Crystal  Symmetry  Case  Method  Remark  Result  expt.
KLiO  #216  -  rSCAN  -  formation energy -1.14 eV/atom  -
CoTeBr  #12  neutral Co antisite on the Te site (Co(Te)), supercell of 36 atoms  DFT (r2SCAN)  doubtful  net spin moment of the cell 5 μB; largest spin moment on one atom 2.304 μB  -
PbSnW2O8  P21  -  hybrid DFT (HSE06)  -  computed least direct gap 4.69 eV; computed band gap with spin-orbit coupling 4.21 eV  -
LiMgAlH6  #150  -  DFT (r2SCAN)  -  electron density of states mass 0.43 m_e; effective density of conduction states at 300 K 7.2e+18 per cm³; distance to the next conduction band 1.17 eV; hole mass 1.7 m_e; hole density of states mass 4.8 m_e; effective density of valence states at 300 K 2.7e+20 per cm³  -
TlSn2Br5  #140  -  r²SCAN+rVV10  -  electron mass (in the ab plane) 0.31 m_e  -
BaGe2F6  #15  -  DFT (r2SCAN)  -  rms displacement along one axis at 298 K (Ba) 0.119 Å; rms displacement along one axis at 298 K (Ge) 0.146 Å; rms displacement along one axis at 298 K (F) 0.169 Å  -
BeSiBN3  #21  -  hybrid DFT (HSE06)  -  computed least direct gap 4.78 eV  -
Sr4Cu2O7  #14  -  DFT (r2SCAN)  -  rms displacement along one axis at 298 K (Sr) 0.077 Å; rms displacement along one axis at 298 K (Cu) 0.065 Å; rms displacement along one axis at 298 K (O) 0.088 Å  -
Y2VO5  #15  -  r²SCAN+U  -  rms displacement at 298 K (O, a) 0.096 Å; rms displacement at 298 K (O, b) 0.100 Å; rms displacement at 298 K (O, c) 0.101 Å  -
SrLa3Rh8  R3m  -  DFT (r2SCAN)  -  mean Bader charge (Sr) 1.25 e; mean Bader charge (La) 1.39 e; mean Bader charge (Rh) -0.68 e  -
4H-aluminum nitride  #186  -  r²SCAN, of the electrons alone, at long wavelengths  -  birefringence 0.024; refractive index 2.059  AlN (wurtzite, P63mc): refractive index = 2.15 (300 K, infrared)
Ta7Mo  #65  -1.6% (010) biaxial strain  DFT (r2SCAN)  -  lowest optical phonon at the zone centre (negative if imaginary) 96.45 cm⁻¹  -
TiW3  #123  -  DFT (r2SCAN)  -  vibrational free energy (50 K) 33 meV/atom; vibrational free energy (100 K) 30 meV/atom; vibrational free energy (200 K) 12 meV/atom; vibrational free energy (298 K) -15 meV/atom; vibrational free energy (600 K) -143 meV/atom; vibrational free energy (1000 K) -372 meV/atom  -
Zn2Si  #225  -  TM  -  volume 16.0 Å³/atom  -
La3SiO2N3  Fmm2  -  DFT (r2SCAN)  has imaginary modes  most imaginary phonon frequency -92 cm-1; highest phonon frequency 915 cm-1; highest longitudinal phonon frequency at gamma 912 cm-1  -
K2Li(NH2)3  P42/m  -  DFT (r2SCAN)  -  rms displacement at 298 K (H, c) 0.256 Å; rms displacement at 298 K (H, perpendicular to c) 0.246 Å  -